{"compound": "rhombohedral Ge3AsTe3", "space_group": "R3m", "method": "rev-vdW-DF2", "magnetic moment [μB per atom]": 0.00}
{"compound": "HfCoP", "space_group": "Pnma", "method": "r²SCAN", "quadrupole coupling size (Co) [MHz]": 19.7, "highest NQR line (Co) [MHz]": 4.19, "field gradient Vzz (P) [×10²¹ V/m²]": 3.09, "field gradient's asymmetry (P)": 0.00}
{"compound": "cubic Ba4Re6O19", "space_group": "I23", "method": "r²SCAN", "unscreened plasma energy of free electrons [eV]": 1.63, "lowest plasmon [eV]": 18.99, "sunlight absorbed by an opaque piece [%]": 65, "daylight through a 10 nm film [%]": 74, "mean interband ε2 from 800 to 2500 nm": 12}
{"compound": "Nb4RhIr3", "space_group": "Pmmm", "method": "r²SCAN", "elastic constant (C11) [GPa]": 449, "elastic constant (C12) [GPa]": 193, "elastic constant (C13) [GPa]": 194, "elastic constant (C22) [GPa]": 333, "elastic constant (C23) [GPa]": 248, "elastic constant (C33) [GPa]": 333}
{"compound": "ZrGeTe4", "space_group": "Cmc21", "system": "at 300 K", "method": "r2SCAN+rVV10", "median free path (heat carriers) [nm]": 51, "median speed (heat carriers) [km/s]": 1.6, "median lifetime (heat carriers) [ps]": 29}
{"compound": "monoclinic K2MgSn2S6", "space_group": "C2/m", "method": "r2SCAN+rVV10", "rms displacement at 298 K (Sn, a) [Å]": 0.083, "rms displacement at 298 K (Sn, b) [Å]": 0.083, "rms displacement at 298 K (Sn, c) [Å]": 0.112, "rms displacement at 298 K (S, a) [Å]": 0.096, "rms displacement at 298 K (S, b) [Å]": 0.094, "rms displacement at 298 K (S, c) [Å]": 0.107}
{"compound": "Mg (10-10)/single-layer InSe contact", "method": "r2SCAN+rVV10 with HSE06 band edges", "remark": "this method failed a lab check: a barrier's change between two contacts, against spectra", "electron barrier [eV]": 0.0392, "hole barrier [eV]": 2.37}
{"compound": "rhombohedral ZrSnO3", "space_group": "R-3", "method": "HSE06", "theoretical layer band gap [eV]": 4.16}